## Ba3 Mg1 Nb1 O9 Ta1 (space group P3m1)
r2SCAN shifted to the HSE06 gap results
direct absorption edge (α = 1 μm⁻¹): 4.88 eV
calculated onset–gap separation (E_onset − E_gap): 0.36 eV
direct absorption edge (α = 10 μm⁻¹): 5.16 eV
direct absorption coefficient at 589 nm: 0.00 per μm
η_max of an ideal 0.5 μm thick solar cell (direct transitions only): 0.0 %

## B6 H3 Ho1 O12 (space group R3c)
r2SCAN shifted to the HSE06 gap results
remark: 4f levels left out
direct absorption edge (α = 1 μm⁻¹): 8.51 eV
calculated onset–gap separation (E_onset − E_gap): 0.54 eV
direct absorption edge (α = 10 μm⁻¹): 8.91 eV
direct absorption coefficient at 589 nm: 0.00 per μm
η_max of an ideal 0.5 μm thick solar cell (direct transitions only): 0.0 %